DFT results

Within PET-OMat-S (machine-learned potential), indium aluminum gallium telluride (In₂AlGaTe₄) (P1, #1) is found to have a conventional cell volume (8 atoms) of 266.2 Å³.
intermetallic Ni₂AgIn (Fm3̄m, #225) was studied in PET-OMat-S (machine-learned potential), where its unit cell volume equals 235.4 Å³ and its number of atoms in the cell equals 16.
Within PET-OMAD-S (machine-learned potential), Be3ZnSe4 (P-43m) is found to have a unit cell volume of 145.6 Å³ and a number of formula units Z of 1.
Within r2SCANh, Mg₇Cd₈SnSi₁₆P₃₂ (P2, #3) is found to have a unit cell volume of 1347 Å³, a number of atoms in the cell of 64 and a volume per atom of 21.04 Å³.
Within r2SCAN+SOC, intermetallic WTi₄ (C2/m, #12) is found to have a conventional cell volume (Z = 2) of 167.5 Å³.
Within r2SCAN meta-GGA, ruthenium oxide (Ru₂O₃) (R3̄c, #167) is found to have a volume of the unit cell (hexagonal axes) of 313.8 Å³ and a number of formula units Z of 6.
ordered InP₀.₅As₀.₅ (P3m1, #156) was studied in SCAN, where its volume of the unit cell equals 107.2 Å³ and its number of atoms in the cell equals 4.
Within r2SCAN meta-GGA, Hf₂N₂Se (P3̄m1, #164) is found to have a cell volume (5 atoms) of 74.85 Å³ and a volume per atom of 14.97 Å³.
barium chromium telluride (BaCr₂Te₄) (P2₁/m, #11) was studied in r2SCAN meta-GGA, where its volume of the unit cell (Z = 2) equals 458.6 Å³.
Within DFT (PBEsol), Ta₄CN (C2/m, #12) is found to have a unit cell volume (Z = 2) of 160.8 Å³.
intermetallic Pd₄Sn (Fdd2, #43) was studied in r2SCAN meta-GGA, where its cell volume equals 640.4 Å³ and its number of formula units Z equals 8.
Within MACE-MPA-0 (machine-learned potential), TaMo₂GeSi₅ (Cm, #8) is found to have a conventional cell volume (18 atoms) of 253.3 Å³ and a volume per atom of 14.07 Å³.
intermetallic Ti₂Ru (I4/mmm, #139) was studied in PET-OMat-S (machine-learned potential), where its unit-cell volume (Z = 2) equals 91.93 Å³.
Within DFT (PBEsol), Ba₅CaSr₂Ta₄O₁₈ (P6̄, #174) is found to have a conventional cell volume (30 atoms) of 481.6 Å³.
Within WC, intermetallic Co₃Ni (P6̄m2, #187) is found to have a unit cell volume of 42.03 Å³, a number of formula units Z of 1 and a volume per atom of 10.51 Å³.
strontium palladium arsenide (SrPd₄As₂) (P4₂/mnm, #136) was studied in r2SCAN meta-GGA, where its volume of the unit cell (Z = 2) equals 251.0 Å³.
LiAlSe2 (I-42d) was studied in PET-MAD-S 1.6+D3(BJ) (machine-learned potential), where its conventional cell volume (16 atoms) equals 363.4 Å³.
Within r2SCAN meta-GGA, cubic Li₃Bi (Fm3̄m, #225) is found to have a unit-cell volume (16 atoms) of 303.6 Å³.
Within r2SCAN+D4, LiLaOI2 (P4/nmm) is found to have a unit cell volume (Z = 2) of 280.9 Å³.
ordered Sn₀.₅Ge₀.₅Pb₃ (Pmm2, #25) was studied in r2SCAN meta-GGA, where its unit cell volume equals 308.3 Å³ and its number of atoms in the cell equals 8.
Within SevenNet-l3i5 (machine-learned potential), NbMoRu2Co2 (Cm) is found to have a unit-cell volume (Z = 4) of 328.5 Å³.
tin tantalum selenide (SnTa₂Se₄) (C2/m, #12) was studied in DFT (PBEsol), where its cell volume V equals 313.1 Å³, its number of atoms in the cell equals 14 and its volume per atom equals 22.37 Å³.
Mg4Cu3O7 (R-3m) was studied in r2SCAN meta-GGA, where its cell volume V (hexagonal axes, 42 atoms) equals 388.9 Å³.
Within vdW-DF-C09, bismuth antimonide (BiSb) (R3m, #160) is found to have a unit-cell volume (hexagonal axes, 6 atoms) of 198.0 Å³.